Simulation summary

amorphous As40Ge18Se42 by r2SCAN with HSE06's shift (remark: a learned potential made the glass) => n at 1550 nm 3.094